Sc₂SSeTe (P2₁/m, No. 11) by r2SCAN+D3(BJ) → softest optical mode frequency at q = 0 (negative if unstable) 61.16 1/cm
MnSc₂UO₈ (Cmmm, No. 65) by r2SCAN+U → mean atomic volume 11.9 Å³ per atom
ordered LaZn₂In₁.₅Al₀.₅ (P4̄m2, No. 115) by r²SCAN → average Bader volume of La 24.5 Å^3, average Bader volume of Zn 19.8 Å^3, average Bader volume of In 25.0 Å^3, average Bader volume of Al 18.1 Å^3
SrCu₂GaF₈ (P1̄, No. 2) by r²SCAN → ΔEf -2.63 eV atom⁻¹
C15 GdFe2 (Fd-3m), (110) surface, ending in half a plane of Fe over GdFe by r²SCAN → on-site magnetic moment μ of the outermost Fe atoms 2.90 Bohr magnetons, on-site magnetic moment μ of the outermost Gd atoms 7.51 Bohr magnetons
NiPdGa (Pnma, No. 62) by r²SCAN → lightness (L*) 79, redness (a*) 1, CIELAB b* 6, CIE 1976 a,b chroma 6
CrFeIr₆ (P4/mmm, No. 123) by r²SCAN → average Cr Bader charge 1.16 e, average Fe Bader charge 0.90 e, average Ir Bader charge -0.34 e
SrIrIn4 (Pmma), holes by r2SCAN with spin–orbit coupling (remark: The undoped crystal's own electrons and holes change the coefficient by 10 μV/K or more up to 10²¹ per cm³ at 300 K, up to 10²¹ at 600 K and up to 10²¹ at 900 K, and the second set's often at heavier doping and lower temperature too. Those values hang on the overlap, and on giving electrons and holes the same relaxation time. HSE06 gives these bands no gap) → S (900 K, doping 1e+18 cm⁻³) 6 μV K⁻¹, S (900 K, doping 1e+19 cm⁻³) 6 μV K⁻¹, S (900 K, doping 1e+20 cm⁻³) 5 μV K⁻¹, S (900 K, doping 1e+21 cm⁻³) 4 μV K⁻¹
MoRh₆Ga (P4/mmm, No. 123), uniaxially strained by -1.2% along [100] by PBEsol → mean atomic volume 13.6 Å³ per atom
Pb₂CdTe₃ (I4/mmm, No. 139), constrained to the Hg₂CdTe₃ lattice by HSE06 → near-Fermi-level density of states (DOS, window half-width ≈ 0.2 eV) 0.069 states/eV per atom
ZrSSe/ZrSeS heterobilayer by r2SCAN+rVV10 with HSE06 band edges → CBM of ZrSSe relative to ZrSeS -0.101 eV
monoclinic MnPS₃(001) on a monoclinic NiPS₃(001) substrate by r2SCAN+rVV10 with HSE06 band edges → VBM of MnPS₃ relative to NiPS₃ 0.271 eV, CBM of MnPS₃ relative to NiPS₃ 0.265 eV